Crystal, Symmetry, Functional, Remark, Magnetic moment per formula unit [μB]
Zr5Sn3Si, P63/mcm, r2SCAN meta-GGA, -, 0.00
Y₅Pb₃, No. 193, r2SCAN meta-GGA, the magnetic order is undecided, 0.4
KNaSn4As4, P-6m2, r2SCAN meta-GGA, -, 0.00
TiWNi₂, No. 123, DFT (PBEsol), -, 0.00
Sr₃HfMn₂O₉, No. 164, r2SCAN meta-GGA, -, 0.00
B2 caesium chloride, -, r2SCAN+rVV10, -, 0.00
TlCrS₂, No. 164, r2SCAN+rVV10, -, 0.00
Sr₃WO₆ (tristrontium tungstate), No. 78, r2SCAN+U, -, 0.00